Computed values

Task: estimate the hybrid DFT (HSE06) result for cubic Ba4MnTa3O12 (space group Im-3m).
Answer: theoretical spin-resolved band gap (one channel) 2.62 eV

Task: estimate the r2SCAN+rVV10 result for monoclinic SrPbSn2Se4 (space group P2/m).
Answer: energy above the hull (EAH) 53 meV per atom, cohesion energy 3.80 eV/atom, density 6.18 g cm⁻³ and ΔE_f with SOC -0.922 eV/atom